Cu2InAlS4 (I-42m), electrons / HSE06 + spin-orbit coupling / S (900 K, doping 1e+18 cm⁻³) -453 uV/K / S (900 K, doping 1e+19 cm⁻³) -260 uV/K / S (900 K, doping 1e+20 cm⁻³) -107 uV/K
CuCo3(PO4)4 (Pm) / r2SCAN+U / average partial charge on copper by Bader partitioning 1.40 e / average partial charge on cobalt by Bader partitioning 1.85 e / average partial charge on phosphorus by Bader partitioning 3.87 e / average partial charge on oxygen by Bader partitioning -1.40 e
Fe6PdPt (Cmmm) / r2SCAN / Pd atomic magnetic moment μ(Pd) 0.43 μ_B / Pt atomic magnetic moment μ(Pt) 0.50 μ_B
La3YSc4O12 (Pm) / r2SCAN shifted to the HSE06 gap / nb(589 nm) 2.04 / refractive index at 589 nm at 17° to the c axis 2.07 / index of refraction at 17° to the a-axis for a wavelength of 589 nm 2.08
HfNi12Zn3 (Im-3m), (111) surface / RPBE / RPBE adsorption energy of N -0.35 eV
WIr2Zn (P4/mmm) / r2SCAN / ε2 at 3 eV excluding the intraband (Drude) term 20 / ε2 at 5 eV excluding the intraband (Drude) term 13
LiNpO2(PO4) (P-1) / r2SCAN+U / E_VBM − E_VBM(opposite spin) 0.10 eV / E_CBM(opposite spin) − E_CBM 0.45 eV
SrCu8P4 (I4/m) / r2SCAN / ΔHf -0.32 eV atom⁻¹
Ca5Cu3 (I4/mcm) / r2SCAN / density of states at the Fermi energy 0.58 per eV per atom
NiPt2B3 (C2/m) / PET-OMat-S (machine-learned potential) / ΔHf -0.14 eV atom⁻¹
LiNbO2 (R3m), p-type carriers / HSE06 + spin-orbit coupling / peak relaxation-time-normalized power factor at 600 K with S at least 100 μV K⁻¹ in absolute value 10 ×10¹⁰ W/(m K² s) / peak relaxation-time-normalized power factor at 900 K with S at least 100 μV K⁻¹ in absolute value 26 ×10¹⁰ W/(m K² s)
MnGa4 (Im-3m), isolated Cr impurity / r2SCAN (remark: it replaces Mn) / dissolution enthalpy under solute-saturated conditions 0.02 eV / volume change ΔV 2.0 Å³ per solute atom / magnetic moment m of the solute 1.4 μ_B